r2SCAN gives Hf2Zr3N4 (space group P-3m1) (+3% biaxial strain in the (0001) plane, other dimensions held) (remark: doubtful: the average over energy may be far from the value at the Fermi level itself, and can even change the other way) an electronic DOS in a window of about ±0.2 eV centered on the Fermi energy of 0.433 states/eV per atom.

HSE06 predicts that Mg₄Cu₃Ga (space group P4/mmm) (in the Mg₄Au₃Ga lattice) (remark: doubtful) has an electronic DOS in a window of about ±0.2 eV centered on the Fermi energy of 0.311 states/eV per atom.

MS-B86bl gives MgZr2Rh (space group P4mm) (+1.5% uniaxial strain along [110], other dimensions held) an electronic DOS in a window of about ±0.2 eV centered on the Fermi energy of 0.506 states/eV per atom, an average electron speed at the Fermi level of 3.901 10⁵ m/s, an elastic strain energy of 2.100 meV per atom and a σ (uniaxial, tension positive) of 2.480 GPa.

LDA gives Au₄SnSb (space group P4mm) an electronic DOS in a window of about ±0.2 eV centered on the Fermi energy of 0.341 states/eV per atom.